First-principles data

Ba6RhSe2Br3 [C2/m] / r2SCAN+rVV10 / formation energy relative to the convex hull: 18 meV atom⁻¹ / cohesive energy of the solid: 4.23 eV/atom / density of states at the Fermi level: 0.63 per eV per atom / Sommerfeld constant without mass enhancement: 17.9 mJ/(mol K²) / calculated density: 5.07 g/cc
Y-Zr-Rh compound YZrRh2 [P4/mmm, no. 123] / DFT-r2SCAN / formation energy relative to the convex hull: 16 meV atom⁻¹ / cohesive energy of the solid: 6.03 eV/atom / density of states at the Fermi level: 0.69 per eV per atom / Sommerfeld constant without mass enhancement: 6.52 mJ/(mol K²) / calculated density: 8.47 g/cc
Sr3Pt2Si4 [C2/m] / DFT-r2SCAN / formation energy relative to the convex hull: 23 meV atom⁻¹ / cohesive energy of the solid: 4.82 eV/atom / density of states at the Fermi level: 0.26 per eV per atom / Sommerfeld constant without mass enhancement: 5.40 mJ/(mol K²) / calculated density: 6.07 g/cc / DFT+SOC formation energy: -0.876 eV/atom
Sr2Au3Ga4Ge [P-4m2] / DFT-r2SCAN / formation energy relative to the convex hull: 8 meV atom⁻¹ / cohesive energy of the solid: 3.50 eV/atom / density of states at the Fermi level: 0.41 per eV per atom / Sommerfeld constant without mass enhancement: 9.7 mJ/(mol K²) / calculated density: 8.69 g/cc / DFT+SOC formation energy: -0.604 eV/atom